C28H22CuN4O6 (space group P-1); r²SCAN+rVV10; electron effective mass mn* (density of states) 13 mₑ; effective DOS Nc (T = 300 K) 1.1e+21 cm⁻³; gap to the next-higher conduction band in the same spin channel 0.02 eV; energy separation to the opposite-spin conduction band minimum 0.01 eV; density-of-states mass md* for holes 9.2 mₑ; 300 K effective density of valence-band states NV 7e+20 cm⁻³
K2Cr2SiSe6 (space group No. 12); r²SCAN+rVV10; electron effective mass mn* (density of states) 4.4 mₑ; effective DOS Nc (T = 300 K) 2.3e+20 cm⁻³; gap to the next-higher conduction band in the same spin channel 0.02 eV; effective mass of a hole (m*h) 0.95 mₑ; density-of-states mass md* for holes 2.1 mₑ; 300 K effective density of valence-band states NV 7.4e+19 cm⁻³
Na2Eu(CO3)F3 (space group No. 61); r2SCAN meta-GGA; electron effective mass mn* (density of states) 34 mₑ; effective DOS Nc (T = 300 K) 5e+21 cm⁻³; gap to the next-higher conduction band in the same spin channel 0.00 eV; energy separation to the opposite-spin conduction band minimum 3.87 eV; density-of-states mass md* for holes 18 mₑ; 300 K effective density of valence-band states NV 2e+21 cm⁻³
RbNp3O9 (space group No. 6); r2SCAN meta-GGA; electron effective mass mn* (density of states) 2.4 mₑ; effective DOS Nc (T = 300 K) 9.4e+19 cm⁻³; gap to the next-higher conduction band in the same spin channel 0.03 eV; energy separation to the opposite-spin conduction band minimum 0.11 eV; effective mass of a hole (m*h) 4.0 mₑ; density-of-states mass md* for holes 3.7 mₑ
CdMnS2 (space group P3m1); r2SCAN meta-GGA; electron effective mass mn* (density of states) 0.27 mₑ; effective DOS Nc (T = 300 K) 3.6e+18 cm⁻³; gap to the next-higher conduction band in the same spin channel 0.53 eV; effective mass of a hole (m*h) 2.1 mₑ; density-of-states mass md* for holes 2.5 mₑ; 300 K effective density of valence-band states NV 9.9e+19 cm⁻³
Ba4SbPO (space group I4mm); r²SCAN+rVV10; electron effective mass mn* (density of states) 0.34 mₑ; effective DOS Nc (T = 300 K) 4.9e+18 cm⁻³; energy separation to the next conduction band 0.42 eV; effective mass of a hole (m*h) 0.40 mₑ; density-of-states mass md* for holes 0.88 mₑ; 300 K effective density of valence-band states NV 2.1e+19 cm⁻³
BaSn2F10 (space group C2/c); r2SCAN meta-GGA; electron effective mass mn* (density of states) 0.68 mₑ; effective DOS Nc (T = 300 K) 1.4e+19 cm⁻³; energy separation to the next conduction band 0.75 eV; effective mass of a hole (m*h) 17 mₑ; density-of-states mass md* for holes 14 mₑ; 300 K effective density of valence-band states NV 1.3e+21 cm⁻³
Al2WO6 (space group No. 136); r2SCAN meta-GGA; electron effective mass mn* (density of states) 1.2 mₑ; effective DOS Nc (T = 300 K) 3.2e+19 cm⁻³; energy separation to the next conduction band 0.98 eV; effective mass of a hole (m*h) 1.7 mₑ; density-of-states mass md* for holes 1.7 mₑ; 300 K effective density of valence-band states NV 5.6e+19 cm⁻³
RbMnGeBr5 (space group No. 15); r²SCAN+U+rVV10; electron effective mass mn* (density of states) 1.5 mₑ; effective DOS Nc (T = 300 K) 4.4e+19 cm⁻³; gap to the next-higher conduction band in the same spin channel 0.11 eV; effective mass of a hole (m*h) 0.80 mₑ; density-of-states mass md* for holes 1.7 mₑ; 300 K effective density of valence-band states NV 5.7e+19 cm⁻³
gamma-TaON; r2SCAN meta-GGA; electron effective mass mn* (density of states) 2.6 mₑ; effective DOS Nc (T = 300 K) 1e+20 cm⁻³; energy separation to the next conduction band 0.30 eV; effective mass of a hole (m*h) 2.3 mₑ; density-of-states mass md* for holes 4.8 mₑ; 300 K effective density of valence-band states NV 2.6e+20 cm⁻³
Ni2Mn3O8 (space group C2/m); r²SCAN+U; electron effective mass mn* (density of states) 2.7 mₑ; effective DOS Nc (T = 300 K) 1.1e+20 cm⁻³; gap to the next-higher conduction band in the same spin channel 0.19 eV; energy separation to the opposite-spin conduction band minimum 0.43 eV; effective mass of a hole (m*h) 2.0 mₑ; density-of-states mass md* for holes 2.4 mₑ
C12H8CdCl2N2 (space group C2/c); r²SCAN+rVV10; electron effective mass mn* (density of states) 3.7 mₑ; effective DOS Nc (T = 300 K) 1.8e+20 cm⁻³; energy separation to the next conduction band 0.00 eV; effective mass of a hole (m*h) 9.7 mₑ; density-of-states mass md* for holes 8.5 mₑ; 300 K effective density of valence-band states NV 6.2e+20 cm⁻³
RaTeO3 (space group No. 11); r2SCAN meta-GGA; electron effective mass mn* (density of states) 3.9 mₑ; effective DOS Nc (T = 300 K) 1.9e+20 cm⁻³; energy separation to the next conduction band 0.91 eV; effective mass of a hole (m*h) 1.8 mₑ; density-of-states mass md* for holes 4.0 mₑ; 300 K effective density of valence-band states NV 2e+20 cm⁻³
AcBeH5 (space group No. 167); r2SCAN meta-GGA; electron effective mass mn* (density of states) 3.9 mₑ; effective DOS Nc (T = 300 K) 2e+20 cm⁻³; energy separation to the next conduction band 0.00 eV; effective mass of a hole (m*h) 0.68 mₑ; density-of-states mass md* for holes 1.5 mₑ; 300 K effective density of valence-band states NV 4.7e+19 cm⁻³
Sr2Y2Cu2O7 (space group No. 46); r2SCAN meta-GGA; electron effective mass mn* (density of states) 2.3 mₑ; effective DOS Nc (T = 300 K) 8.9e+19 cm⁻³; gap to the next-higher conduction band in the same spin channel 0.00 eV; effective mass of a hole (m*h) 0.61 mₑ; density-of-states mass md* for holes 2.8 mₑ; 300 K effective density of valence-band states NV 1.2e+20 cm⁻³
C16H12ClNO3 (space group P-1); r²SCAN+rVV10; electron effective mass mn* (density of states) 9.5 mₑ; effective DOS Nc (T = 300 K) 7.3e+20 cm⁻³; energy separation to the next conduction band 0.04 eV; effective mass of a hole (m*h) 22 mₑ; density-of-states mass md* for holes 11 mₑ; 300 K effective density of valence-band states NV 8.8e+20 cm⁻³
Ba3Cr2H12 (space group P-3m1); r2SCAN meta-GGA; electron effective mass mn* (density of states) 3.9 mₑ; effective DOS Nc (T = 300 K) 1.9e+20 cm⁻³; gap to the next-higher conduction band in the same spin channel 0.16 eV; effective mass of a hole (m*h) 39 mₑ; density-of-states mass md* for holes 23 mₑ; 300 K effective density of valence-band states NV 2.8e+21 cm⁻³
Sr6Bi3P (space group P21/c); r²SCAN+rVV10; electron effective mass mn* (density of states) 0.14 mₑ; effective DOS Nc (T = 300 K) 1.3e+18 cm⁻³; energy separation to the next conduction band 0.50 eV; effective mass of a hole (m*h) 1.8 mₑ; density-of-states mass md* for holes 2.0 mₑ; 300 K effective density of valence-band states NV 6.9e+19 cm⁻³
K2SrCu(NO2)6 (space group Fmmm); r2SCAN meta-GGA; electron effective mass mn* (density of states) 12 mₑ; effective DOS Nc (T = 300 K) 1.1e+21 cm⁻³; gap to the next-higher conduction band in the same spin channel 0.83 eV; effective mass of a hole (m*h) 9.7 mₑ; density-of-states mass md* for holes 12 mₑ; 300 K effective density of valence-band states NV 1.1e+21 cm⁻³
C12H17BO4S (space group No. 2); r²SCAN+rVV10; electron effective mass mn* (density of states) 13 mₑ; effective DOS Nc (T = 300 K) 1.2e+21 cm⁻³; energy separation to the next conduction band 0.01 eV; effective mass of a hole (m*h) 20 mₑ; density-of-states mass md* for holes 13 mₑ; 300 K effective density of valence-band states NV 1.2e+21 cm⁻³
TlRuCl6 (space group No. 15); r²SCAN+rVV10; electron effective mass mn* (density of states) 8.9 mₑ; effective DOS Nc (T = 300 K) 6.6e+20 cm⁻³; gap to the next-higher conduction band in the same spin channel 0.00 eV; effective mass of a hole (m*h) 0.76 mₑ; density-of-states mass md* for holes 0.69 mₑ; 300 K effective density of valence-band states NV 1.4e+19 cm⁻³
Mg2MnSe3 (space group No. 44); r²SCAN+rVV10; electron effective mass mn* (density of states) 0.60 mₑ; effective DOS Nc (T = 300 K) 1.2e+19 cm⁻³; gap to the next-higher conduction band in the same spin channel 0.13 eV; effective mass of a hole (m*h) 2.4 mₑ; density-of-states mass md* for holes 3.2 mₑ; 300 K effective density of valence-band states NV 1.5e+20 cm⁻³
BaCa4Cu2N4 (space group No. 130); r2SCAN meta-GGA; electron effective mass mn* (density of states) 0.80 mₑ; effective DOS Nc (T = 300 K) 1.8e+19 cm⁻³; energy separation to the next conduction band 0.33 eV; effective mass of a hole (m*h) 2.9 mₑ; density-of-states mass md* for holes 6.3 mₑ; 300 K effective density of valence-band states NV 4e+20 cm⁻³
CsTl2BrF2 (space group P21/m); r²SCAN+rVV10; electron effective mass mn* (density of states) 1.6 mₑ; effective DOS Nc (T = 300 K) 5.1e+19 cm⁻³; energy separation to the next conduction band 0.25 eV; effective mass of a hole (m*h) 3.0 mₑ; density-of-states mass md* for holes 2.8 mₑ; 300 K effective density of valence-band states NV 1.2e+20 cm⁻³